Calculated properties

With r2SCAN+rVV10, we obtain for C4H9NO2S in P-1 a hole effective mass at 7° from the normal to the bc plane of 1.5 m0 and a hole effective mass along b of 7.6 m0. With r2SCAN, we obtain for RbAu2F7 in C2/c a hole effective mass at 10° from the c axis of 3.5 m0, a hole effective mass along b of 4.0 m0 and a hole effective mass at 10° from the normal to the bc plane of 13 m0.